DFT results

SrYCuSe<sub>3</sub> (No. 11) was studied in r2SCAN+rVV10 shifted to the HSE06 gap, where its long-wavelength index of refraction equals 2.51, its optical dielectric constant equals 6.28, its n(589 nm) equals 2.72, its birefringence in the long-wavelength limit equals 0.087, its birefringence (λ = 589 nm) equals 0.142 and its photon energy hν at the 1 per micron onset of direct absorption equals 2.38 eV.

KAs<sub>2</sub> (No. 12) was studied in r2SCAN+rVV10 shifted to the HSE06 gap, where its long-wavelength index of refraction equals 2.82, its optical dielectric constant equals 7.93, its n(589 nm) equals 3.42, its birefringence in the long-wavelength limit equals 0.651, its birefringence (λ = 589 nm) equals 0.959 and its photon energy hν at the 1 per micron onset of direct absorption equals 1.66 eV.

Within r2SCAN+rVV10 shifted to the HSE06 gap, K<sub>2</sub>Mg<sub>3</sub>S<sub>4</sub> (No. 13) is found to have a long-wavelength index of refraction of 1.92, an optical dielectric constant of 3.68, a n(589 nm) of 1.98, a birefringence in the long-wavelength limit of 0.009, a birefringence (λ = 589 nm) of 0.010 and an Abbe value of 23.

C18H12N6O4Zn (C2) was studied in r2SCAN+rVV10 shifted to the HSE06 gap, where its long-wavelength index of refraction equals 1.79, its optical dielectric constant equals 3.19, its n(589 nm) equals 1.84, its birefringence in the long-wavelength limit equals 0.369, its birefringence (λ = 589 nm) equals 0.417 and its Abbe value equals 21.

Within r2SCAN shifted to the HSE06 gap, ZnAl<sub>2</sub>S<sub>4</sub> (No. 6) is found to have a long-wavelength index of refraction of 2.20, an optical dielectric constant of 4.84, a n(589 nm) of 2.27, a birefringence in the long-wavelength limit of 0.063, a birefringence (λ = 589 nm) of 0.074 and an Abbe value of 23.

C<sub>8</sub>H<sub>10</sub>Cl<sub>2</sub>O<sub>4</sub>Pb<sub>2</sub> (No. 14) was studied in r2SCAN shifted to the HSE06 gap with spin–orbit coupling, where its long-wavelength index of refraction equals 1.89, its optical dielectric constant equals 3.56, its n(589 nm) equals 1.93, its birefringence in the long-wavelength limit equals 0.083, its birefringence (λ = 589 nm) equals 0.091 and its Abbe value equals 27.

Li<sub>2</sub>AgPaS<sub>4</sub> (No. 10) was studied in r2SCAN shifted to the HSE06 gap, where its long-wavelength index of refraction equals 2.62, its optical dielectric constant equals 6.88, its n(589 nm) equals 3.10, its birefringence in the long-wavelength limit equals 0.342, its birefringence (λ = 589 nm) equals 0.611 and its photon energy hν at the 1 per micron onset of direct absorption equals 1.84 eV.

Within r2SCAN shifted to the HSE06 gap, Lu<sub>2</sub>Ti<sub>2</sub>O<sub>7</sub> (No. 12) is found to have a long-wavelength index of refraction of 1.94, an optical dielectric constant of 3.77, a n(589 nm) of 1.98, a birefringence in the long-wavelength limit of 0.029, a birefringence (λ = 589 nm) of 0.033 and an Abbe value of 35.

Within r2SCAN+rVV10 shifted to the HSE06 gap, InSbCl<sub>6</sub> (No. 143) is found to have a long-wavelength index of refraction of 2.01, an optical dielectric constant of 4.05, a n(589 nm) of 2.09, a birefringence in the long-wavelength limit of 0.057, a birefringence (λ = 589 nm) of 0.061 and an Abbe value of 17.

Within r2SCAN shifted to the HSE06 gap, CsRbV<sub>2</sub>O<sub>6</sub> (No. 15) is found to have a long-wavelength index of refraction of 1.79, an optical dielectric constant of 3.21, a n(589 nm) of 1.83, a birefringence in the long-wavelength limit of 0.144, a birefringence (λ = 589 nm) of 0.153 and an Abbe value of 27.

C<sub>4</sub>H<sub>2</sub>N<sub>2</sub>O<sub>2</sub>STl<sub>2</sub> (No. 14) was studied in r2SCAN+rVV10 shifted to the HSE06 gap, where its long-wavelength index of refraction equals 2.19, its optical dielectric constant equals 4.80, its n(589 nm) equals 2.30, its birefringence in the long-wavelength limit equals 0.371, its birefringence (λ = 589 nm) equals 0.436 and its Abbe value equals 14.

Within r2SCAN shifted to the HSE06 gap with spin–orbit coupling, Tl<sub>2</sub>PbThS<sub>4</sub> (No. 10) is found to have a long-wavelength index of refraction of 2.89, an optical dielectric constant of 8.33, a n(589 nm) of 3.37, a birefringence in the long-wavelength limit of 0.036, a birefringence (λ = 589 nm) of 0.241 and a photon energy hν at the 1 per micron onset of direct absorption of 1.93 eV.

Within r2SCAN shifted to the HSE06 gap, CaGaB<sub>3</sub>O<sub>7</sub> (No. 67) is found to have a long-wavelength index of refraction of 1.73, an optical dielectric constant of 3.01, a n(589 nm) of 1.75, a birefringence in the long-wavelength limit of 0.031, a birefringence (λ = 589 nm) of 0.032 and an Abbe value of 83.

Within r2SCAN+rVV10 shifted to the HSE06 gap, Ba<sub>2</sub>AtBr<sub>3</sub> (No. 115) is found to have a long-wavelength index of refraction of 1.86, an optical dielectric constant of 3.47, a n(589 nm) of 1.91, a birefringence in the long-wavelength limit of 0.004, a birefringence (λ = 589 nm) of 0.005 and an Abbe value of 28.

Na2LaSmS4 (P2/m) was studied in r2SCAN shifted to the HSE06 gap, where its long-wavelength index of refraction equals 2.22, its optical dielectric constant equals 4.95, its n(589 nm) equals 2.34, its birefringence in the long-wavelength limit equals 0.122, its birefringence (λ = 589 nm) equals 0.149 and its Abbe value equals 14.

LaMoN3 (P21/m) was studied in r2SCAN shifted to the HSE06 gap, where its long-wavelength index of refraction equals 2.65, its optical dielectric constant equals 7.01, its n(589 nm) equals 2.88, its birefringence in the long-wavelength limit equals 0.145, its birefringence (λ = 589 nm) equals 0.167 and its photon energy hν at the 1 per micron onset of direct absorption equals 2.40 eV.